DFT results

We ran r2SCAN on monoclinic Ag2ZnIn2 in C2/c, No. 15 and found that its plasma energy is 7.02 eV, its square root of the mean-square Fermi velocity is 11.1 ×10⁵ m/s, its interconnect figure of merit ρλ is 11.7 ×10⁻¹⁶ Ω m², its lowest plasma frequency ω_p is 6.66 eV, its largest intraband plasma frequency is 7.70 eV and its figure of merit ρλ along the optimal transport axis is 9.88 ×10⁻¹⁶ Ω m². When hexagonal PrCrGe3 in P6_3/mmc, No. 194 is calculated with r2SCAN, the average Pr Bader charge is 1.55 e, the average Cr Bader charge is 0.69 e and the average Ge Bader charge is -0.75 e.